Simulation summary

Calculations on Pm-3n Mo3Ge(100) deposited on P4/mmm BaNb7O9(001) with r2SCAN+rVV10 yield a W_sep of 1.79 J/m^2, a shortest nearest-neighbour distance across the interface of 2.21 Å and a contact potential difference V_CPD of 0.965 eV.
Calculations on R-3m GeSb2Te4(0001) deposited on F-43m InAs(111)A with r2SCAN+rVV10 yield a W_sep of 0.40 J/m^2 and a shortest nearest-neighbour distance across the interface of 3.14 Å.
Calculations on Pnma Ca2Ge(001) deposited on P4_2/nmc HfO2(001) with r2SCAN+rVV10 yield a W_sep of 1.30 J/m^2 and a shortest nearest-neighbour distance across the interface of 2.33 Å.
With r2SCAN+rVV10, we obtain for Cr(110) on TiN(001) (rock salt structure) a W_sep of 2.43 J/m^2, a W_adh (upper limit 2 × metal surface energy) of 2.43 J/m^2, a contact angle (CA) of 103 deg and an equilibrium interface separation d_eq of 2.22 Å.
With r2SCAN+rVV10, we obtain for I-42d MgGeAs2(001) on I4/mmm Ba4Sb2O(001) a W_sep of 0.89 J/m^2, a shortest nearest-neighbour distance across the interface of 2.62 Å and an interface dipole potential of 1.16 eV.
Calculations on I4/mmm SnF4(001) on I41/amd YPO4(110) with r2SCAN+rVV10 yield a W_sep of 0.599 J/m^2, a shortest nearest-neighbour distance across the interface of 2.04 Å and an interface dipole potential of 1.51 eV.
Calculations on Fm-3m Ag(111) deposited on P4_2/nmc Zn3P2(101), coincidence cell 3 with r2SCAN+rVV10 (remark: this method failed a lab check: work of separation) yield a W_sep of 1.18 J/m^2.
With r2SCAN+rVV10, we obtain for R-3m Sb(0001) deposited on R-3m TlSbTe2(0001) (remark: this method failed a lab check: work of separation) a W_sep of 0.415 J/m^2.
With r2SCAN+rVV10, we obtain for P63/mmc La(0001) on I-42d AgAlTe2(101) (remark: this method failed a lab check: work of separation) a W_sep of 1.77 J/m^2.
With r2SCAN+rVV10, we obtain for R-3m LiPb(11-20) deposited on Fm-3m NaF(100), coincidence cell 2 (remark: this method failed a lab check: work of separation) a W_sep of 0.311 J/m^2.
With r2SCAN+rVV10, we obtain for Pm-3m MgAu(110) deposited on I4_1/amd Sn(100) a W_sep of 1.31 J/m^2, a shortest nearest-neighbour distance across the interface of 2.76 Å and a contact potential difference V_CPD of -0.03 eV.
Calculations on P4/mmm K2PdCl4(001) deposited on P2_1/c TaON(100) with r2SCAN+rVV10 yield a W_sep of 0.214 J/m^2, a shortest nearest-neighbour distance across the interface of 2.62 Å and an interface dipole potential of -0.969 eV.
With r2SCAN+rVV10, we obtain for F-43m ZnS(100) on P-4m2 AlInAs2(001) [zincblende (100)] a W_sep of 0.661 J/m^2, a shortest nearest-neighbour distance across the interface of 2.43 Å and an interface dipole potential of 0.318 eV.
With r2SCAN+rVV10, we obtain for Pm-3m MgAg(110) deposited on I-42m Cu2HgGeS4(001) (remark: this method failed a lab check: work of separation) a W_sep of 0.86 J/m^2.
Calculations on P6_3/mmc Lu(0001) deposited on P4/nmm BaHfN2(001) with r2SCAN+rVV10 (remark: this method failed a lab check: work of separation) yield a W_sep of 1.53 J/m^2.
Calculations on P2_1/m Ir4Si5(001) deposited on P6_3/mmc YCuO2(11-20), coincidence cell 2 with r2SCAN+rVV10 (remark: this method failed a lab check: work of separation) yield a W_sep of 2.18 J/m^2.
Calculations on P63/mmc WSe2(0001) on Cmcm InI(010) with r2SCAN+rVV10 yield a W_sep of 0.31 J/m^2, a shortest nearest-neighbour distance across the interface of 3.44 Å and an interface dipole potential of 0.06 eV.
With r2SCAN+rVV10, we obtain for I-42d AgAlSe2(110) deposited on I-42d AgInS2(110), coincidence cell 3 a W_sep of 0.61 J/m^2, a smallest atom-to-atom distance between the two slabs of 2.30 Å and an interface dipole energy of 0.14 eV.
With r2SCAN+rVV10, we obtain for P6_3/mmc AuSn(0001) deposited on Pmc2_1 AlGaN2(100) [wurtzite (11-20)] (remark: this method failed a lab check: work of separation) a W_sep of 1.47 J/m^2.
With r2SCAN+rVV10, we obtain for P6_3/mmc Hf(10-11) deposited on F-43m CdSe(110) (remark: this method failed a lab check: work of separation) a W_sep of 2.26 J/m^2.
With r2SCAN+rVV10, we obtain for C2/c Pd5B2(100) deposited on Cmcm Y3Ge4(001) a W_sep of 3.07 J/m^2, a shortest nearest-neighbour distance across the interface of 2.45 Å and a contact potential difference V_CPD of 1.81 eV.
Calculations on Cmcm ZrSi2(021) deposited on Fm-3m Al(111) with r2SCAN+rVV10 yield a W_sep of 2.07 J/m^2, a shortest nearest-neighbour distance across the interface of 2.41 Å and a contact potential difference V_CPD of 0.772 eV.
With r2SCAN+rVV10, we obtain for P-4m2 Ga2AsP(001) [zincblende (100)] deposited on P6_3/mmc MoSe2(0001) a W_sep of 0.327 J/m^2, a shortest nearest-neighbour distance across the interface of 2.94 Å and an interface dipole potential of 0.247 eV.
With r2SCAN+rVV10, we obtain for Fd-3m YNi2(111) deposited on P6_3/mmc BaAgSb(0001) (remark: this method failed a lab check: work of separation) a W_sep of 1.75 J/m^2.